Simulation summary

Within r2SCAN with HSE06 band edges, zinc on the silver site (Zn_Ag) in tetragonal Ag1 O4 V1 Zn1 (I-4) (remark: further charges may be stable) is found to have an E_ZPL (hole capture, initial charge 0) of 2.84 eV, a lattice relaxation energy for hole capture by the 0 charge state of 0.31 eV, a PL band maximum ħω_max for radiative capture of a VBM hole in charge state 0 of 2.53 eV and a spectral width of the emission at T = 300 K (h⁺ capture, initial q = 0) of 0.30 eV.

The germanium self-interstitial (Ge_i) in tetragonal Al2 Ge1 Se1 (I-42d) was studied in r2SCAN with HSE06 band edges, where its E_ZPL (hole capture, initial charge 0) equals 1.02 eV, its lattice relaxation energy for hole capture by the 0 charge state equals 0.32 eV, its mean phonon energy Eph for capture of a hole by the 0 charge state equals 25 meV, its lower limit on the Huang–Rhys factor for hole capture by a center of charge 0 equals 12.8, its classical hole capture barrier (q = 0) equals 0.39 eV and its PL band maximum ħω_max for radiative capture of a VBM hole in charge state 0 equals 0.70 eV.